## alpha-NaMnO$_{2}$ (#12), element: Na
r2SCAN+U results
energy above rivals once emptied of Na: 52 meV per atom